First-principles data

When cubic K<sub>2</sub>HgTe [Fm-3m] is calculated with rMS-RPBEl, the volume is 39.9 Å³/atom.
We ran r²SCAN on cubic Fe<sub>3</sub>Rh [Fm-3m] and found that its volume is 12.6 Å³/atom.
We ran r2SCANh on trigonal Ca<sub>7</sub>ZnTi<sub>8</sub>Te<sub>8</sub>O<sub>48</sub> [P312] and found that its volume is 12.5 Å³/atom.
When orthorhombic Sr<sub>5</sub>O<sub>4</sub> [Cmcm] is calculated with r²SCAN, the volume is 21.9 Å³/atom.